Computed values

amorphous ZrSiO4, O vacancy | hybrid DFT (HSE06) (remark: this method failed its lab check; a learned potential made the glass; the carrier often lies away from the defect) | standard deviation over sites of the transition level above valence band (0/-2): 0.24 eV
non-crystalline ZrO2, Ni_i defect | hybrid DFT (HSE06) (remark: this method failed its lab check; a learned potential made the glass) | standard deviation over sites of the transition level above valence band (+3/+2): 0.35 eV | standard deviation over sites of the transition level above valence band (+2/+1): 0.22 eV | standard deviation over sites of the transition level above valence band (+1/0): 0.35 eV